{"compound": "Zn2Cu4SiGeS8", "space_group": "Pm", "method": "DFT-PBEsol", "volume [Å³/atom]": 17.8}
{"compound": "ordered Ba0.25Sr0.75O", "space_group": "Pm-3m", "method": "r²SCAN+rVV10", "density [g/cm³]": 5.32, "energy above competing phases [meV/atom]": 43, "cohesive energy [eV/atom]": 5.38}